DFT results

* teschemacherite (NH₄HCO₃): r2SCAN + SOC spin-splitting energy ΔE (VB) 0.00 meV, valence-band spin-splitting constant 0.00 eV Å, conduction-band spin splitting 0.00 meV, spin-splitting parameter α of the conduction band 0.00 eV Å
* monoclinic C₈H₄ClN₂OTl (space group P2₁/c): r2SCAN + SOC spin-splitting energy ΔE (VB) 0.00 meV, valence-band spin-splitting constant 0.00 eV Å, conduction-band spin splitting 0.00 meV, spin-splitting parameter α of the conduction band 0.00 eV Å
* triclinic C₂₆H₂₂Br₂N₂O₂ (space group P1̄): r2SCAN + SOC spin-splitting energy ΔE (VB) 0.00 meV, valence-band spin-splitting constant 0.00 eV Å, conduction-band spin splitting 0.00 meV, spin-splitting parameter α of the conduction band 0.00 eV Å
* ilmenite-type ZnSnO3 (space group R-3): r2SCAN + SOC spin-splitting energy ΔE (VB) 0.00 meV, valence-band spin-splitting constant 0.00 eV Å, conduction-band spin splitting 0.00 meV, spin-splitting parameter α of the conduction band 0.00 eV Å
* hexagonal Y₂AgCuO₄ (space group P6̄m2): r2SCAN + SOC spin-splitting energy ΔE (VB) 8 meV, conduction-band spin splitting 0.00 meV
* triclinic C₁₁H₁₉N₃O₃ (space group P1): r2SCAN + SOC spin-splitting energy ΔE (VB) 0.00 meV, conduction-band spin splitting 0.00 meV
* orthorhombic Ca₃ZnAl₄O₁₀ (space group Pca2₁): r2SCAN + SOC spin-splitting energy ΔE (VB) 0.00 meV, conduction-band spin splitting 0.00 meV
* monoclinic Bi₂O₂(C₄O₄) (space group C2/m): r2SCAN + SOC spin-splitting energy ΔE (VB) 0.00 meV, valence-band spin-splitting constant 0.00 eV Å, conduction-band spin splitting 0.00 meV, spin-splitting parameter α of the conduction band 0.00 eV Å
* GaTa(PO4)2(SO4) (space group Cc): r2SCAN + SOC spin-splitting energy ΔE (VB) 0.00 meV, conduction-band spin splitting 11 meV, spin-splitting parameter α of the conduction band 0.12 eV Å
* Rb2K2SI2 (space group I4/mmm): r2SCAN + SOC spin-splitting energy ΔE (VB) 0.00 meV, valence-band spin-splitting constant 0.00 eV Å, conduction-band spin splitting 0.00 meV, spin-splitting parameter α of the conduction band 0.00 eV Å
* monoclinic Ag₃PdCl₇ (space group Cm): r2SCAN + SOC spin-splitting energy ΔE (VB) 89 meV, conduction-band spin splitting 0.00 meV, spin-splitting parameter α of the conduction band 0.08 eV Å
* tetragonal Rb₃MgCl₅ (space group I4/mcm): r2SCAN + SOC spin-splitting energy ΔE (VB) 0.00 meV, valence-band spin-splitting constant 0.00 eV Å, conduction-band spin splitting 0.00 meV, spin-splitting parameter α of the conduction band 0.00 eV Å
* KAgSrCl4 (space group P21/m): r2SCAN + SOC spin-splitting energy ΔE (VB) 0.00 meV, valence-band spin-splitting constant 0.00 eV Å, conduction-band spin splitting 0.00 meV, spin-splitting parameter α of the conduction band 0.00 eV Å
* rhombohedral Na₃LiMo₂O₈·6H₂O (space group R3c): r2SCAN + SOC spin-splitting energy ΔE (VB) 4 meV, conduction-band spin splitting 10 meV
* monoclinic ordered Sr₀.₅Ca₀.₅TiGeO₅ (space group P2₁): r2SCAN + SOC spin-splitting energy ΔE (VB) 2 meV, conduction-band spin splitting 0.00 meV
* orthorhombic YBiGeO₅ (space group Pbca): r2SCAN + SOC spin-splitting energy ΔE (VB) 0.00 meV, valence-band spin-splitting constant 0.00 eV Å, conduction-band spin splitting 0.00 meV, spin-splitting parameter α of the conduction band 0.00 eV Å
* orthorhombic LaBiF₆ (space group Amm2): r2SCAN + SOC spin-splitting energy ΔE (VB) 16 meV, conduction-band spin splitting 48 meV, spin-splitting parameter α of the conduction band 0.35 eV Å
* LaNbO4 (space group I41/amd): r2SCAN + SOC spin-splitting energy ΔE (VB) 0.00 meV, valence-band spin-splitting constant 0.00 eV Å, conduction-band spin splitting 0.00 meV, spin-splitting parameter α of the conduction band 0.00 eV Å
* monoclinic CaSiO₃ (space group P2₁/m): r2SCAN + SOC spin-splitting energy ΔE (VB) 0.00 meV, valence-band spin-splitting constant 0.00 eV Å, conduction-band spin splitting 0.00 meV, spin-splitting parameter α of the conduction band 0.00 eV Å
* tetragonal K₂AgAuF₆ (space group I4/mmm): r2SCAN + SOC spin-splitting energy ΔE (VB) 0.00 meV, valence-band spin-splitting constant 0.00 eV Å, conduction-band spin splitting 0.00 meV, spin-splitting parameter α of the conduction band 0.00 eV Å
* tetragonal Nb₂RuPtSn₂ (space group I4̄2d): r2SCAN + SOC spin-splitting energy ΔE (VB) 8 meV, valence-band spin-splitting constant 0.21 eV Å, conduction-band spin splitting 0.00 meV
* triclinic Ca₂TiSnSi₂O₁₀ (space group P1̄): r2SCAN + SOC spin-splitting energy ΔE (VB) 0.00 meV, valence-band spin-splitting constant 0.00 eV Å, conduction-band spin splitting 0.00 meV, spin-splitting parameter α of the conduction band 0.00 eV Å
* monoclinic LiAgZn₂F₆ (space group C2/c): r2SCAN + SOC spin-splitting energy ΔE (VB) 0.00 meV, valence-band spin-splitting constant 0.00 eV Å, conduction-band spin splitting 0.00 meV, spin-splitting parameter α of the conduction band 0.00 eV Å
* rhombohedral Rb₂HfW₃O₁₂ (space group R3̄m): r2SCAN + SOC spin-splitting energy ΔE (VB) 0.00 meV, valence-band spin-splitting constant 0.00 eV Å, conduction-band spin splitting 0.00 meV, spin-splitting parameter α of the conduction band 0.00 eV Å
* monoclinic PdSb₂S₄ (space group P2₁/c): r2SCAN + SOC spin-splitting energy ΔE (VB) 0.00 meV, valence-band spin-splitting constant 0.00 eV Å, conduction-band spin splitting 0.00 meV, spin-splitting parameter α of the conduction band 0.00 eV Å
* trigonal K₃Mg₂CdCl₉ (space group P3̄m1): r2SCAN + SOC spin-splitting energy ΔE (VB) 0.00 meV, valence-band spin-splitting constant 0.00 eV Å, conduction-band spin splitting 0.00 meV, spin-splitting parameter α of the conduction band 0.00 eV Å
* RbCdF3 (space group R-3c): r2SCAN + SOC spin-splitting energy ΔE (VB) 0.00 meV, valence-band spin-splitting constant 0.00 eV Å, conduction-band spin splitting 0.00 meV, spin-splitting parameter α of the conduction band 0.00 eV Å
* triclinic C₂₀H₁₇N₃O₃ (space group P1): r2SCAN + SOC spin-splitting energy ΔE (VB) 0.00 meV, conduction-band spin splitting 0.00 meV
* hexagonal Li₈GeO₆ (space group P6₃cm): r2SCAN + SOC spin-splitting energy ΔE (VB) 0.00 meV, conduction-band spin splitting 0.00 meV
* triclinic C₁₇H₁₄O₅S (space group P1̄): r2SCAN + SOC spin-splitting energy ΔE (VB) 0.00 meV, valence-band spin-splitting constant 0.00 eV Å, conduction-band spin splitting 0.00 meV, spin-splitting parameter α of the conduction band 0.00 eV Å
* monoclinic RbNaZrO₃ (space group C2/c): r2SCAN + SOC spin-splitting energy ΔE (VB) 0.00 meV, valence-band spin-splitting constant 0.00 eV Å, conduction-band spin splitting 0.00 meV, spin-splitting parameter α of the conduction band 0.00 eV Å
* monoclinic ordered RhTeBr₀.₅Cl₀.₅ (space group Cm): r2SCAN + SOC spin-splitting energy ΔE (VB) 41 meV, valence-band spin-splitting constant 0.32 eV Å, conduction-band spin splitting 7 meV